DFT results

Q: What does r²SCAN give for Cu2 Hf2 Pd3 (C2/m)?
A: The shear elastic modulus is 61.5 GPa, the Young's modulus is 165 GPa, the Poisson's coefficient ν is 0.34, the calculated density is 12.3 g/cc, the hydrostatic bulk modulus is 168 GPa and the Ranganathan–Ostoja-Starzewski anisotropy index is 1.6.

Q: What does r²SCAN give for Ac1 H8 K1 Zn2 (P-3)?
A: The V/N is 15.0 A^3/atom.

Q: What does HSE06 give for Fr1 In1 O8 Se2 (P-3)?
A: The computed minimum direct band gap is 5.13 eV, the bandgap calculated with spin–orbit coupling (SOC) is 4.90 eV and the computed lowest direct energy gap with spin–orbit effects is 5.08 eV.

Q: What does HSE06 give for La4MgTi3O12 (P-1)?
A: The highest Ti on-site moment magnitude within atom-centered spheres is 0.65 Bohr magnetons.